Calculated properties

With DFT-HSE06, we obtain for tetragonal BeZnGe2As4 in I-4 a conventional cell volume (16 atoms) of 339.0 Å³.

Calculations on tetragonal Mg2Pd in I4/mmm with BEEF-vdW yield a conventional cell volume of 110.4 Å³ and a number of atoms in the cell of 6.

With DFT-HSE06, we obtain for Fr4Mg2Se3S in Cm a cell volume V of 765.4 Å³ and a number of formula units Z of 2.

Calculations on trigonal La3Cr5TiO14 in P321 with PBE+U yield a conventional cell volume (Z = 1) of 308.4 Å³.

Calculations on hexagonal TiTa in P-6m2 with DFT-PBE yield a cell volume (Z = 1) of 36.03 Å³.

With rVV10, we obtain for Pb3SnS4 in Amm2 a unit cell volume of 424.9 Å³, a number of atoms in the cell of 16 and a volume per atom of 26.56 Å³.

Calculations on orthorhombic BP5 in Amm2 with DFT-r2SCAN yield a unit cell volume (12 atoms) of 208.7 Å³.

With r2SCAN+rVV10, we obtain for monoclinic Mg4Cd3O7 in C2/m a unit cell volume (Z = 2) of 307.4 Å³.

Calculations on monoclinic Cu2SiS3 with DFT-r2SCAN yield a conventional cell volume of 418.1 Å³, a number of formula units Z of 4 and a volume per atom of 17.42 Å³.

With r2SCAN+rVV10, we obtain for CsRb3Cu2P2 in Pm a cell volume V of 234.6 Å³ and a number of formula units Z of 1.

Calculations on Cu3NbSe3S in R3m with DFT-r2SCAN yield a unit cell volume (hexagonal axes) of 531.8 Å³, a number of formula units Z of 3 and a volume per atom of 22.16 Å³.

With DFT-r2SCAN, we obtain for tetragonal LaCoAl3 in I4mm a unit-cell volume (10 atoms) of 194.3 Å³.